Calculated properties

trigonal Pb2InS2Cl (space group P3m1) was studied in r²SCAN+rVV10, where its unit cell volume (6 atoms) equals 168.0 Å³.
Within DFT-PBEsol, triclinic CuAgSiSe3 (space group P1) is found to have a unit cell volume (6 atoms) of 133.1 Å³ and a volume per atom of 22.18 Å³.